| Formula | Symmetry | Case | Functional | Remark | Result | observed |
|---|---|---|---|---|---|---|
| CsCdInBr6 | P312, trigonal | - | r2SCAN+rVV10 | - | electron mass (in the ab plane) 0.75 m_e; electron mass (along c) 0.69 m_e | - |
| ordered Cs0.25Rb0.75CaAs0.5Sb0.5 | I4mm, tetragonal | - | DFT-r2SCAN | - | mean electronic relative permittivity 5.392; long-wavelength refractive index (mean over directions) 2.322 | - |
| BaAlGeH | P3m1, trigonal | - | DFT-r2SCAN | - | refractive indices for light polarised (across c) 3.651; refractive indices for light polarised (along c) 3.218 | - |
| YSc4Sb5 | Immm, orthorhombic | - | r2SCAN+rVV10 | - | interband ε2 (3 eV) 14; interband ε2 (5 eV) 8.0 | - |
| NdCuGe2 | Cmcm | - | DFT-r2SCAN | - | width of hyperbolic range 0.00 eV; mean interband ε2 from 800 to 2500 nm 41 | - |
| Zr3Si2/O-terminated diamond (110) Schottky junction | - | - | r2SCAN with HSE06 band edges | this method failed its lab check | electron barrier 3.17 eV; hole barrier 2.13 eV | - |
| Na2Te2O7 | Imma, orthorhombic | - | DFT-r2SCAN | - | electronic permittivity 3.52; ionic permittivity 8.31; refractive index 1.88; birefringence 0.075; reflectance below the gap 0.093; electronic polarisability 14.9 Å³ per formula unit | - |
| RuRh2Pt | I-4m2, tetragonal | +0.5% [001] uniaxial strain | DFT-r2SCAN | - | mean transverse strain -0.153 % | - |
| Zr5Sn3Si | P63/mcm | - | DFT-r2SCAN | - | vibrational free energy (50 K) 31 meV/atom; vibrational free energy (100 K) 27 meV/atom; vibrational free energy (200 K) 8 meV/atom; vibrational free energy (298 K) -22 meV/atom; vibrational free energy (600 K) -156 meV/atom; vibrational free energy (1000 K) -393 meV/atom | - |
| NbVS4 | Pmma | - | HSE06+D3 | - | theoretical least direct gap 0.68 eV; density 4.31 g/cm³; energy above competing phases 111 meV/atom | - |
| wurtzite CdS | - | +3% [0001] uniaxial strain | HLE16 | - | theoretical smallest direct gap 2.516 eV | unstrained CdS (P63mc): band gap = 2.4 eV (bulk) |
| BaZnTiSe4 | P4/nbm, tetragonal | - | DFT-HSE06 | - | theoretical least direct gap 2.97 eV; theoretical band gap with spin-orbit coupling 2.62 eV | - |
| ZrReSi | P-62m, hexagonal | - | DFT-r2SCAN | - | density 10.56 g/cm³; cohesive energy 6.80 eV/atom; states at Fermi level 0.24 per eV per atom | - |
| NdFeO3 | Pnma | (001) surface, ending in 2 O over O | r2SCAN+U | - | surface energy 1.43 J/m2 | - |
| Rb3HS | P-1, triclinic | - | r2SCAN + SOC | - | valence spin splitting 0.00 meV; valence spin splitting coefficient α 0.00 eV Å; conduction spin splitting 0.00 meV; conduction spin splitting coefficient α 0.00 eV Å | - |
| BaAuScTe3 | Pnma, orthorhombic | - | DFT-r2SCAN | - | r2SCAN gap without the coupling 0.51 eV | - |
| ordered Ba2AuAs0.5P0.5 | P2/m, monoclinic | - | r2SCAN + SOC | The undoped crystal's own electrons and holes change the coefficient by 10 μV/K or more up to 10¹⁹ per cm³ at 600 K and up to 10²⁰ at 900 K, and the second set's often at heavier doping and lower temperature too. Those values, of which some even have their sign reversed, hang on the gap, and on giving electrons and holes the same relaxation time. r2SCAN usually makes a gap too narrow. HSE06 gives these bands a gap of 0.93 eV | undoped conductivity over relaxation time (600 K) 0.023 ×10¹⁸ per Ω m s; undoped conductivity over relaxation time (900 K) 0.38 ×10¹⁸ per Ω m s | - |
| Ag7AuCd2Sb | Cm | on the lattice of Ag7AuGa2Sb | DFT-r2SCAN | - | density of states within about 0.4 eV of the Fermi level 0.249 states/eV per atom | - |
| EuGa2Si2O8 | P-3, trigonal | T = 600 K | DFT-r2SCAN | - | lattice thermal conductivity within one 100 nm grain (a) 1.4 W/(m K); lattice thermal conductivity within one 100 nm grain (b) 1.4 W/(m K); lattice thermal conductivity within one 100 nm grain (c) 1.1 W/(m K) | - |
| Yb3SbIBr2 | P4/mmm | - | r2SCAN+rVV10 | - | absorption of a small sphere in water (400 to 700 nm) 9.4 μm²/μm³; absorption of a small sphere in water (700 to 1350 nm) 5.3 μm²/μm³ | - |
| NiAl (110)/ML MoTe2 junction | - | - | r2SCAN+rVV10 with HSE06 band edges | this method failed a lab check: a barrier's change between two contacts, against spectra | electron barrier 0.56 eV; hole barrier 0.815 eV | - |
| CaSn5Te6 | C2/m, monoclinic | - | r2SCAN + SOC | The undoped crystal's own electrons and holes change the coefficient by 10 μV/K or more up to 10¹⁸ per cm³ at 600 K and up to 10¹⁹ at 900 K, and the second set's often at heavier doping and lower temperature too. Those values hang on the gap, and on giving electrons and holes the same relaxation time. r2SCAN usually makes a gap too narrow. HSE06 gives these bands a gap of 0.51 eV | undoped conductivity over relaxation time (third, 300 K) 0.00034 ×10¹⁸ per Ω m s; undoped conductivity over relaxation time (third, 600 K) 0.066 ×10¹⁸ per Ω m s; undoped conductivity over relaxation time (third, 900 K) 0.66 ×10¹⁸ per Ω m s | - |
| Mn2Au4Zn3 | C2/m, monoclinic | - | DFT-r2SCAN | - | states at the Fermi level per eV per atom of its element (Mn 3d) 0.48; states at the Fermi level per eV per atom of its element (Au 5d) 0.088; states at the Fermi level per eV per atom of its element (Zn 3d) 0.007 | - |
| Rh7Co | Fm-3m | - | PET-OMat-S (machine-learned potential) | not the ground state | volume 13.7 Å³/atom | - |